Simulation summary

## Hg6S5Te in R3, rhombohedral
B3LYP results
calculated lowest direct band-gap energy E_dir: 0.467 eV